We ran BEEF-vdW on the (101) surface plane of ordered Ta₂Ge₀.₅Si₀.₅ [P4/mcc] (7.9 Å thick layer) (remark: doubtful: it includes the strain energy of another functional's geometry) and found that its specific surface energy is 2.47 J/m^2.
When β-NbON is calculated with HSE, the 300 K lattice thermal conductivity (LTC) along a from the Peierls–Boltzmann equation using HSE06 is 20.09 W/m·K, the κ_lat along the b axis at room temperature from the phonon Boltzmann equation in HSE06 is 21.21 W/m·K, the c-axis κ_l at room temperature obtained by solving the BTE at the HSE06 level is 20.24 W/m·K, the phonon mean free path at which the normalized cumulative κ_L reaches 0.5 (BTE with HSE06, T = 300 K) is 53.4 nm, the average isotopically pure lattice thermal conductivity at room temperature (BTE, HSE06) is 20.58 W/m·K and the relative weight of the four-phonon channel in the scattering of phonons that carry heat, from HSE06-based Boltzmann transport at room temperature is 2.4 %.
When hafnium cobalt phosphide (HfCo₆P₄) [P-6m2] is calculated with r²SCAN, the electric field gradient (EFG) V_zz at hafnium nuclei is -10.1 ×10²¹ V/m², the EFG asymmetry (Hf) is 0.00, the magnitude of C_Q(Hf) is 826 MHz and the max. NQR freq. (Hf) is 177 MHz.
We ran GW (G0W0@r²SCAN) on ordered Rb₀.₅Li₀.₅NO₃ [P-4m2] and found that its calculated E_g is 8.66 eV.